Computed values

r2SCAN predicts that Na3Ti2O2(PO4)2F in Fmm2 has a mean Na Bader volume of 8.8 Å^3, a mean Ti Bader volume of 7.1 Å^3, a mean P Bader volume of 2.7 Å^3, a mean O Bader volume of 15.8 Å^3 and a mean F Bader volume of 12.1 Å^3.
r2SCAN predicts that Pd2MnSi in Cmcm has a mean Pd Bader volume of 17.6 Å^3, a mean Mn Bader volume of 11.7 Å^3 and a mean Si Bader volume of 11.7 Å^3.
r2SCAN predicts that La3AsO3 in C2/m has a mean La Bader volume of 20.9 Å^3, a mean As Bader volume of 37.6 Å^3 and a mean O Bader volume of 15.9 Å^3.
r2SCAN gives Zr3Pd4P3 in Pnma a mean Zr Bader volume of 13.5 Å^3, a mean Pd Bader volume of 16.8 Å^3 and a mean P Bader volume of 16.9 Å^3.
r2SCAN gives Y4IrAg3 in P4/mmm a mean Y Bader volume of 16.2 Å^3, a mean Ir Bader volume of 29.5 Å^3 and a mean Ag Bader volume of 29.3 Å^3.
r2SCAN gives HfPd14In in P4/mmm a mean Hf Bader volume of 12.1 Å^3, a mean Pd Bader volume of 15.8 Å^3 and a mean In Bader volume of 14.1 Å^3.
r2SCAN+rVV10 predicts that PuHBr2 in P6_3/mmc has a mean Pu Bader volume of 19.3 Å^3, a mean H Bader volume of 7.2 Å^3 and a mean Br Bader volume of 33.5 Å^3.
r2SCAN predicts that Zr3FeIr2ZnAl2 in Amm2 has a mean Zr Bader volume of 13.6 Å^3, a mean Fe Bader volume of 21.5 Å^3, a mean Ir Bader volume of 26.7 Å^3, a mean Zn Bader volume of 15.7 Å^3 and a mean Al Bader volume of 10.1 Å^3.
r2SCAN predicts that La8IrAu2C in P-1 has a mean La Bader volume of 29.8 Å^3, a mean Ir Bader volume of 37.6 Å^3, a mean Au Bader volume of 36.5 Å^3 and a mean C Bader volume of 18.3 Å^3.
r2SCAN gives Au6In2Si in R-3m a mean Au Bader volume of 21.1 Å^3, a mean In Bader volume of 18.6 Å^3 and a mean Si Bader volume of 10.6 Å^3.
r2SCAN gives Fr3Hg2F9 in P-3m1 a mean Fr Bader volume of 38.1 Å^3, a mean Hg Bader volume of 15.5 Å^3 and a mean F Bader volume of 16.1 Å^3.
r2SCAN+rVV10 gives C18H15ClN2O2S in P-1 a mean C Bader volume of 10.1 Å^3, a mean H Bader volume of 6.4 Å^3, a mean O Bader volume of 18.9 Å^3, a mean N Bader volume of 16.0 Å^3, a mean S Bader volume of 6.8 Å^3 and a mean Cl Bader volume of 33.2 Å^3.
r2SCAN+rVV10 gives HgBeTe2 in Cm a mean Hg Bader volume of 28.1 Å^3, a mean Be Bader volume of 3.2 Å^3 and a mean Te Bader volume of 40.0 Å^3.
r2SCAN predicts that Cu8Au3 in C2/m has a mean Cu Bader volume of 11.4 Å^3 and a mean Au Bader volume of 18.1 Å^3.
r2SCAN gives Co6GeSi in P4/mmm a mean Co Bader volume of 10.6 Å^3, a mean Ge Bader volume of 12.7 Å^3 and a mean Si Bader volume of 11.5 Å^3.
r2SCAN predicts that YHf2Ga9 in P4/mmm has a mean Y Bader volume of 14.8 Å^3, a mean Hf Bader volume of 15.1 Å^3 and a mean Ga Bader volume of 18.4 Å^3.
r2SCAN+rVV10 gives Tl2TeI4Cl2 in C2/m a mean Tl Bader volume of 33.5 Å^3, a mean Te Bader volume of 20.5 Å^3, a mean I Bader volume of 43.4 Å^3 and a mean Cl Bader volume of 30.0 Å^3.
r2SCAN+rVV10 predicts that Rb2Ag2ZrSe4 in C222 has a mean Rb Bader volume of 28.9 Å^3, a mean Ag Bader volume of 23.3 Å^3, a mean Zr Bader volume of 14.9 Å^3 and a mean Se Bader volume of 36.4 Å^3.
r2SCAN+rVV10 predicts that C24H38Br2NiO2P2 in P-1 has a mean Ni Bader volume of 15.6 Å^3, a mean H Bader volume of 6.6 Å^3, a mean C Bader volume of 10.1 Å^3, a mean P Bader volume of 10.0 Å^3, a mean O Bader volume of 13.9 Å^3 and a mean Br Bader volume of 34.0 Å^3.
r2SCAN predicts that Y2Ru2Zn in Immm has a mean Y Bader volume of 15.9 Å^3, a mean Ru Bader volume of 25.0 Å^3 and a mean Zn Bader volume of 17.9 Å^3.
r2SCAN predicts that Ca3LaRh2 in C2/m has a mean Ca Bader volume of 17.7 Å^3, a mean La Bader volume of 25.7 Å^3 and a mean Rh Bader volume of 41.2 Å^3.
r2SCAN predicts that Sc2Pd3Zn2 in C2/m has a mean Sc Bader volume of 10.7 Å^3, a mean Pd Bader volume of 21.4 Å^3 and a mean Zn Bader volume of 15.3 Å^3.
r2SCAN gives Ce4PaS10 in I4/m a mean Ce Bader volume of 18.4 Å^3, a mean Pa Bader volume of 18.5 Å^3 and a mean S Bader volume of 26.1 Å^3.
r2SCAN predicts that Pt2Sb in Cmc2_1 has a mean Pt Bader volume of 18.9 Å^3 and a mean Sb Bader volume of 17.4 Å^3.
r2SCAN gives NiRh3B2 in C2/m a mean Ni Bader volume of 10.0 Å^3, a mean Rh Bader volume of 14.8 Å^3 and a mean B Bader volume of 6.5 Å^3.
r2SCAN gives Rh5ZnGa6 in Immm a mean Rh Bader volume of 16.8 Å^3, a mean Zn Bader volume of 11.8 Å^3 and a mean Ga Bader volume of 11.8 Å^3.
r2SCAN predicts that Ca2MnIr2 in C2/c has a mean Ca Bader volume of 13.8 Å^3, a mean Mn Bader volume of 17.0 Å^3 and a mean Ir Bader volume of 29.8 Å^3.
r2SCAN+U predicts that Rb2Cu3PdF12 in R-3m has a mean Rb Bader volume of 29.4 Å^3, a mean Cu Bader volume of 9.0 Å^3, a mean Pd Bader volume of 10.5 Å^3 and a mean F Bader volume of 14.8 Å^3.
r2SCAN gives Na3Pd3IrO8 in C2/m a mean Na Bader volume of 8.3 Å^3, a mean Pd Bader volume of 16.1 Å^3, a mean Ir Bader volume of 11.5 Å^3 and a mean O Bader volume of 13.2 Å^3.
r2SCAN predicts that CaLa2Pt in R3m has a mean Ca Bader volume of 38.2 Å^3, a mean La Bader volume of 39.3 Å^3 and a mean Pt Bader volume of 35.1 Å^3.
r2SCAN gives HoRu3B2 in P6/mmm a mean Ho Bader volume of 14.7 Å^3, a mean Ru Bader volume of 15.8 Å^3 and a mean B Bader volume of 7.9 Å^3.
r2SCAN gives Zn3(PO4)2 in P-1 a mean Zn Bader volume of 10.1 Å^3, a mean P Bader volume of 2.7 Å^3 and a mean O Bader volume of 13.7 Å^3.